Calculated properties

formula	space group	method	remark	result
Fe3Co2Ga	P4/mmm, #123	DFT (r2SCAN)	-	net magnetic moment 11.37 μB per formula unit
Sc3Mn2Ag	P4/mmm	PBEsol+SOC	another spin order may be lower	magnetic moment 3.14 μB/formula unit
Sc4CoSb	C2/c, #15	DFT (r2SCAN)	-	total spin moment 0.31 μB per formula unit
gallium(III) arsenate (GaAsO4)	P2/c, #13	r2SCAN+rVV10	-	magnetic moment 0.00 μB/formula unit